Calculated properties

[r2SCAN] W2FeB2 (tungsten iron boride) (P4/mbm, no. 127): magnetic polarization (J = μ_0M) from r2SCAN = 0.00 T